DFT results

As measured, Dy2O3 (Ia-3) has a band gap of 5.0 eV. r²SCANh predicts that cubic Dy$_{2}$O$_{3}$ (structure relaxed at the r²SCAN level) (remark: 4f levels left out) has a computed VBM–CBM gap of 5.29 eV.
DFT-PBEsol gives Fe$_{5}$Pt in Cmmm, #65 an EPC constant λ for minority-spin electrons of 0.41 and a transport e-ph coupling strength of minority-spin electrons of 0.44.
DFT-r2SCAN predicts that the $\mathrm{F_{O}}$–$\mathrm{Mg_{Hf}}$ complex in HfZrO$_{4}$ in Pc, #7 (ordered alloy phase) has a minimum computed energy of the pair at 3.55 Å relative to the pair at its shortest separation (total charge -1) of 0.51 eV, a minimum computed energy of the pair at 3.74 Å relative to the pair at its shortest separation (total charge -1) of 0.55 eV, a minimum computed energy of the pair at 4.45 Å relative to the pair at its shortest separation (total charge -1) of 0.51 eV, a minimum computed energy of the pair at 4.74 Å relative to the pair at its shortest separation (total charge -1) of 0.56 eV, a minimum computed energy of the pair at 4.77 Å relative to the pair at its shortest separation (total charge -1) of 0.56 eV and a minimum computed energy of the pair at 4.81 Å relative to the pair at its shortest separation (total charge -1) of 0.51 eV.
DFT-r2SCAN gives glassy Sn$_{6}$Ge$_{28}$Se$_{66}$ (at.%) (remark: a learned potential made the glass) an ε(0) of 9.819.
r²SCAN+rVV10 predicts that RbBaAsI$_{6}$ in P312, #149 has an E$_{form}$ of -1.07 eV atom⁻¹.
r²SCAN shifted to the HSE06 gap with spin–orbit coupling predicts that Na$_{2}$AgBiBr$_{6}$ in R3, #146 has a n$_{o}$(589 nm) of 2.32 and a RI at 589 nm (along c) of 2.36.
a dielectric-dependent hybrid with spin–orbit coupling predicts that the Ba$_{0.5}$Sr$_{0.5}$Zr$_{0.25}$Hf$_{0.75}$O$_{3}$/Ca$_{0.5}$Pb$_{0.5}$ZrO$_{3}$ heterojunction (substrate: Ba$_{0.5}$Sr$_{0.5}$Zr$_{0.25}$Hf$_{0.75}$O$_{3}$(001)) (remark: this method failed a lab check: barrier for electrons) has a ΔE$_{c}$ (second layer relative to the first layer) of -0.210 eV.
r²SCAN+SOC gives Ti$_{2}$WAl$_{3}$ in Cmmm, #65 an E$_{form}$ of -0.32 eV atom⁻¹.
r²SCAN with spin–orbit coupling predicts that holes in the valence band of SrGa$_{2}$B$_{2}$O$_{7}$ in Cmcm, #63 (remark: The holes are so heavy that they may hop rather than move in bands, which the calculation assumes) has a maximum S²σ/τ at 300 K of 16 ×10¹⁰ W/(m K² s), a maximum S²σ/τ at 600 K of 22 ×10¹⁰ W/(m K² s) and a maximum S²σ/τ at 900 K of 23 ×10¹⁰ W/(m K² s).
DFT-r2SCAN predicts that TaCu$_{2}$ in P6/mmm, #191 has a computed VBM–CBM gap of 0.00 eV.
DFT-r2SCAN predicts that SrRhAs$_{2}$ in Imm2, #44 has an E$_{form}$ of -0.90 eV atom⁻¹.
DFT-r2SCAN gives Pd$_{6}$PtIn$_{2}$ in Fmmm, #69 a C$_{abs}$/V of a small sphere in water (400–700 nm) of 21 μm²/μm³ and a C$_{abs}$/V of a small sphere in water (700–1350 nm) of 4.6 μm²/μm³.
Experiment gives YNbO4 (M fergusonite (monoclinic), C2/c) a highest zone-centre phonon of 815 cm⁻¹ (powder, Raman-active modes only, Raman spectroscopy). DFT-r2SCAN predicts that tetragonal YNbO$_{4}$ in I4$_{1}$/a, #88 (remark: without LO-TO splitting) has a highest-frequency Γ mode without LO–TO splitting of 801 cm^-1.
r²SCAN+rVV10 with HSE06 band edges predicts that the point defect $\mathrm{Vac_{V}}$ in V$_{2}$O$_{5}$ in Pnma, #62 (Wyckoff 4c, x = 0.37, y = 0.25, z = 0.02, at equilibrium with the competing phases the host would decompose into) (remark: further charges may be stable) has a formation energy E$_{f}$ of the defect with charge +3 for a Fermi level at the top of the valence band of 1.32 eV, a formation energy E$_{f}$ of the defect with charge +2 for a Fermi level at the top of the valence band of 1.85 eV, a formation energy E$_{f}$ of the defect with charge +1 for a Fermi level at the top of the valence band of 3.83 eV, a formation energy E$_{f}$ of the defect with charge 0 for a Fermi level at the top of the valence band of 4.86 eV, a formation energy E$_{f}$ of the defect with charge -1 for a Fermi level at the top of the valence band of 6.66 eV and a formation energy E$_{f}$ of the defect with charge -2 for a Fermi level at the top of the valence band of 9.20 eV.
DFT-r2SCAN predicts that LiCa$_{3}$OsO$_{6}$ in R$\bar{3}$c, #167 (absolute temperature 300 K) has a κ$_{L}$ along a in a single 100 nm grain of 2.2 W/m-K, an intragranular κ$_{lat}$ along the b axis (grain size 100 nm) of 2.2 W/m-K and an intragrain lattice thermal conductivity along c for a grain size of 100 nm of 2.8 W/m-K.
DFT-r2SCAN gives Ni3Zn in Pm-3m a 3d orbital population per Ni atom (occupied states) of 8.9, an occupied Ni 3d band center relative to the Fermi level of -1.88 eV, a 3d orbital population per Zn atom (occupied states) of 10 and an occupied Zn 3d band center relative to the Fermi level of -7.27 eV.